Computed values

Th3P4-type Th3As4 by r2SCAN+rVV10 => Cv(50 K) 66.5 J/(mol K), Cv(100 K) 128.8 J/(mol K), Cv(200 K) 161.0 J/(mol K), Cv(298 K) 168.0 J/(mol K), Cv(600 K) 172.9 J/(mol K), Cv(1000 K) 174.3 J/(mol K)
Tl2Se5 (I4/m, tetragonal) by r²SCAN => lowest zone-centre optic mode frequency (negative when imaginary) 27.45 cm-1, linear CTE α_avg (300 K) 16.02 ppm/°C, CTE perpendicular to c at 300 K 19.16 ppm/°C, CTE ∥ c at 300 K 9.744 ppm/°C, Grüneisen coefficient at a temperature of 300 K 0.659, Cp(300 K) 171.43 J/(mol K)
ZnCuIrBa (R3m, rhombohedral) by r²SCAN => energy above the hull (EAH) 37 meV per atom, cohesive energy per atom 3.87 eV atom⁻¹, total density of states (TDOS) at EF 0.50 per eV per atom, unenhanced Sommerfeld coefficient γ 4.76 mJ/(mol K²), density 8.37 g/cm^3, ΔEf with SOC -0.224 eV atom⁻¹
Cu6Sn5 with gold occupying 5 out of 12 copper sites by r²SCAN => volume change on formation from the elements -3.10 %, enthalpy of formation from the elements -0.0977 eV/atom, signed distance to the convex hull of competing phases (negative if stable) 0.019 eV/atom
BiBa4P (P4/mmm, tetragonal) by r2SCAN+rVV10 => energy above the hull (EAH) 68 meV per atom, cohesive energy per atom 3.49 eV atom⁻¹, total density of states (TDOS) at EF 0.49 per eV per atom, unenhanced Sommerfeld coefficient γ 6.90 mJ/(mol K²), density 5.19 g/cm^3, ΔEf with SOC -0.989 eV atom⁻¹
FeZrP (Pnma, orthorhombic) by r²SCAN => 300 K volume 14.70 A^3/atom, crystal density (300 K) 6.71 g/cm^3, static bulk modulus B0 156 GPa, incompressibility at 0 K 153 GPa, incompressibility at 300 K 150 GPa, constant-pressure heat capacity at 300 K 69.0 J/(mol K)
Rb3Ag2CoF9 (C2/m) by r2SCAN+U => energy above the hull (EAH) 12 meV per atom, total density of states (TDOS) at EF 0.16 per eV per atom, unenhanced Sommerfeld coefficient γ 5.9 mJ/(mol K²), density 4.85 g/cm^3
VMg2O3 (P-3m1, trigonal) by r2SCAN+U => Cv(50 K) 3.6 J/(mol K), Cv(100 K) 27.6 J/(mol K), Cv(200 K) 83.4 J/(mol K), Cv(298 K) 112.2 J/(mol K), Cv(600 K) 138.6 J/(mol K), Cv(1000 K) 145.8 J/(mol K)
Ba4Au3 (C2/m) by r²SCAN => energy above the hull (EAH) 23 meV per atom, cohesive energy per atom 3.30 eV atom⁻¹, total density of states (TDOS) at EF 0.66 per eV per atom, unenhanced Sommerfeld coefficient γ 10.85 mJ/(mol K²), density 6.38 g/cm^3, ΔEf with SOC -0.660 eV atom⁻¹
ScTe4 (P4/mcc) by r2SCAN+rVV10 => energy above the hull (EAH) 67 meV per atom, cohesive energy per atom 3.50 eV atom⁻¹, total density of states (TDOS) at EF 0.36 per eV per atom, unenhanced Sommerfeld coefficient γ 4.20 mJ/(mol K²), density 5.91 g/cm^3, ΔEf with SOC -0.652 eV atom⁻¹
IrCoV (P6_3/mmc, hexagonal) by PBEsol+DMFT at 600 K with a fixed double counting => minimum of the magnetic-ion character at the VBM and at the CBM (DMFT, 0 if gapless or if the gap is set by a wide band) 0.00 %, electronic heat capacity coefficient by DMFT 6.18 mJ/(mol K²)
CdBaGe (P6_3/mmc, hexagonal) by r²SCAN => energy above the hull (EAH) 0.0 meV per atom, cohesive energy per atom 2.91 eV atom⁻¹, total density of states (TDOS) at EF 0.09 per eV per atom, unenhanced Sommerfeld coefficient γ 0.63 mJ/(mol K²), density 5.83 g/cm^3
CrPt9Al2 (P4/mmm) by r²SCAN => energy above the hull (EAH) 17 meV per atom, cohesive energy per atom 5.74 eV atom⁻¹, total density of states (TDOS) at EF 0.93 per eV per atom, unenhanced Sommerfeld coefficient γ 26.3 mJ/(mol K²), density 17.46 g/cm^3, ΔEf with SOC -0.564 eV atom⁻¹
SrCu2Ge (P63/mmc) by r²SCAN => energy above the hull (EAH) 66 meV per atom, cohesive energy per atom 3.66 eV atom⁻¹, total density of states (TDOS) at EF 0.33 per eV per atom, unenhanced Sommerfeld coefficient γ 3.12 mJ/(mol K²), density 5.88 g/cm^3
Cu5AgAl6 (P2/m) by r²SCAN => energy above the hull (EAH) 84 meV per atom, cohesive energy per atom 3.79 eV atom⁻¹, total density of states (TDOS) at EF 0.23 per eV per atom, unenhanced Sommerfeld coefficient γ 6.4 mJ/(mol K²), density 5.99 g/cm^3
NiRh4Si2 (R-3m, rhombohedral) by PBEsol+DMFT => Sommerfeld coefficient 16.800 mJ/(mol K²)
PtAl with 2/12 of the Pt sublattice occupied by Ni and 2/12 of the Al sublattice by Ga by r²SCAN => volume change on formation from the elements -8.21 %, enthalpy of formation from the elements -0.968 eV/atom, signed distance to the convex hull of competing phases (negative if stable) 0.024 eV/atom
a-SiBCaYON (21.6 at.% Si, 9 at.% B, 7.3 at.% Ca, 2.8 at.% Y, 41.5 at.% O and 17.8 at.% N) by r2SCAN+rVV10 (remark: a learned potential made the glass) => phonon entropy at 300 K 1.71 k_B per atom, zero point energy EZP 102 meV per atom
YScCo2Al (Imm2) by r²SCAN => energy above the hull (EAH) 60 meV per atom, cohesive energy per atom 4.54 eV atom⁻¹, total density of states (TDOS) at EF 0.77 per eV per atom, unenhanced Sommerfeld coefficient γ 9.15 mJ/(mol K²), density 5.32 g/cm^3
SnTi (I4/mmm, tetragonal) by PBEsol+DMFT => Sommerfeld coefficient 6.738 mJ/(mol K²)
Ti2CuSb3 (P-4m2, tetragonal), on the lattice of CuTa2Sb3 by PBEsol+DMFT => Sommerfeld coefficient 15.924 mJ/(mol K²)
La3OS2 (P-3m1, trigonal) by r²SCAN => energy above the hull (EAH) 81 meV per atom, cohesive energy per atom 6.00 eV atom⁻¹, total density of states (TDOS) at EF 0.48 per eV per atom, unenhanced Sommerfeld coefficient γ 6.84 mJ/(mol K²), density 6.12 g/cm^3
Mg2HgZnS4 (I-42m) by r²SCAN => Cv(50 K) 50.4 J/(mol K), Cv(100 K) 101.6 J/(mol K), Cv(200 K) 159.2 J/(mol K), Cv(298 K) 179.2 J/(mol K), Cv(600 K) 194.4 J/(mol K), Cv(1000 K) 197.6 J/(mol K)
Co2NiS4 (P4_122, tetragonal) by r²SCAN => energy above the hull (EAH) 39 meV per atom, cohesive energy per atom 4.20 eV atom⁻¹, total density of states (TDOS) at EF 0.41 per eV per atom, unenhanced Sommerfeld coefficient γ 6.79 mJ/(mol K²), density 4.79 g/cm^3